Computed values

crystal & space group & theory & remark & result \\
\hline
Ni5GaSi & P4/mmm & r²SCAN & - & cell volume 80.57 Å³; number of atoms in the cell 7; volume per atom 11.51 Å³ \\
Ga$_3$As$_2$Sb & I$\bar{4}$m2, No. 119 & GGA-PBEsol & - & cell volume (12 atoms) 294.9 Å³ \\
rhombohedral perovskite potassium niobium oxide & - & LAK & - & cell volume (hexagonal axes) 201.0 Å³; number of formula units Z 3 \\
PtSTe & Cm, No. 8 & rVV10 & - & cell volume 436.0 Å³; number of formula units Z 6 \\
Mg$_5$Ta$_3$N$_8$ & C2/m, No. 12 & r²SCAN & - & cell volume (32 atoms) 331.5 Å³; volume per atom 10.36 Å³ \\
Li3Ca3AsP2 & P-62m & r²SCAN & - & cell volume (9 atoms) 178.2 Å³; volume per atom 19.80 Å³ \\
Mg$_2$Ge$_3$ & Pnnm, No. 58 & rMS-RPBEl & - & cell volume 211.0 Å³; number of formula units Z 2 \\
BaGaO(BO3) & Pccn & r²SCAN & - & cell volume (Z = 8) 878.6 Å³; volume per atom 15.69 Å³ \\
SrLa$_2$NiTe$_5$ & Pnma, No. 62 & r²SCAN & - & cell volume (Z = 4) 1169 Å³; volume per atom 32.48 Å³ \\
ScMn$_2$SiC & Cmcm, No. 63 & r²SCAN & - & cell volume 255.2 Å³; number of atoms in the cell 20 \\
LaPtSb & P6$_3$mc, No. 186 & GGA-PBEsol & - & cell volume (Z = 2) 146.9 Å³; volume per atom 24.49 Å³ \\
ZrTaC$_2$ & P4/mmm, No. 123 & GGA-PBEsol & - & cell volume (4 atoms) 46.98 Å³ \\
YFeCo3B & P6/mmm & r²SCAN & - & cell volume 151.0 Å³; number of atoms in the cell 12 \\
CsPdF3 & P63/mmc & GGA-PBE & - & cell volume (10 atoms) 209.7 Å³ \\
I$_{6}$Li$_{2}$Th & P$\bar{3}$1m, no. 162 & r2SCAN+rVV10 & - & cell volume 328.9 Å³; number of formula units Z 1 \\
monteponite (cadmium(II) oxide) & - & r²SCAN & - & cell volume 104.2 Å³; number of formula units Z 4 \\
SrBaTi$_2$O$_6$ & P4/mmm, No. 123 & MACE-MPA-0 (machine-learned potential) & - & cell volume (10 atoms) 126.8 Å³ \\
silver(I) iodide-IV & - & r2SCAN+rVV10 & - & cell volume 124.3 Å³; number of atoms in the cell 4 \\
SbSeO & I4/mmm, No. 139 & r²SCAN & - & cell volume (12 atoms) 230.7 Å³ \\
wurtzite lithium iodide & - & GGA-PBE & - & cell volume 133.7 Å³; number of atoms in the cell 4 \\
Cu$_2$SiTe$_3$ & Cc, No. 9 & r²SCAN & - & cell volume 623.5 Å³; number of atoms in the cell 24 \\
LiGe$_2$P$_3$ & Cm, No. 8 & r²SCAN & - & cell volume (24 atoms) 483.7 Å³; volume per atom 20.15 Å³ \\
Ca$_3$Cu$_7$Ge$_4$ & Imm2, No. 44 & r²SCAN & - & cell volume (Z = 2) 464.5 Å³; volume per atom 16.59 Å³ \\
BiTeF & P3m1, No. 156 & PBEsol+D3(BJ) & doubtful: it relaxed to a cell whose proportions differ from the given one's by over 8% & cell volume (Z = 1) 67.75 Å³ \\
CrFeIr$_2$ & Pmmm, No. 47 & AM05 & doubtful: it relaxed to a cell whose proportions differ from the given one's by over 8% & cell volume 50.37 Å³; number of atoms in the cell 4 \\
antiperovskite Sr$_3$PbO & Pm$\bar{3}$m, No. 221 & GGA-PBEsol & - & cell volume (Z = 1) 133.8 Å³ \\
TiW2 & P-3m1 & GGA-PBEsol & - & cell volume 46.82 Å³; number of formula units Z 1 \\
ScCa$_2$TaO$_6$ & Fm$\bar{3}$m, No. 225 & r²SCAN & - & cell volume (40 atoms) 516.4 Å³ \\
pyrite-type osmium diselenide & - & revPBE+D3 & - & cell volume (12 atoms) 208.6 Å³ \\
K$_2$VBr$_4$ & Cmmm, No. 65 & r2SCAN+U+rVV10 & - & cell volume (Z = 2) 500.1 Å³ \\
Ge4Si & I-4m2 & revTPSS & - & cell volume (20 atoms) 450.4 Å³ \\
MoRu & P$\bar{6}$m2, No. 187 & HSE & - & cell volume 28.49 Å³; number of formula units Z 1 \\